DFT results

| compound | space group | theory | result |
|---|---|---|---|
| Mg1 O6 V2 | No. 12 | PET-OMAD-S (machine-learned potential) | volume of the unit cell (Z = 2) 236.0 Å³ |
| Ir1 Nb5 | No. 10 | MACE-MPA-0 (machine-learned potential) | cell volume (Z = 1) 104.3 Å³ |
| In2 S1 Se5 Y2 | No. 8 | HSE06+D3(BJ) | volume of the conventional unit cell 538.2 Å³; number of formula units Z 2; volume per atom 26.91 Å³ |
| Hf4ZrCu | P4/mmm | r2SCAN | cell volume V (6 atoms) 123.8 Å³ |
| Bi1 Ge1 S4 Sb1 | No. 119 | LDA | unit cell volume (14 atoms) 318.5 Å³ |
| As2 Pt1 Sr1 | No. 14 | r2SCAN | conventional cell volume 200.4 Å³; number of atoms in the cell 8 |
| Co1 Fe2 O4 | No. 160 | r2SCAN+U | unit cell volume (hexagonal axes, 42 atoms) 448.6 Å³; volume per atom 10.68 Å³ |
| Ir3Ge7 | Im-3m | PBEsol | unit cell volume 653.2 Å³; number of formula units Z 4; volume per atom 16.33 Å³ |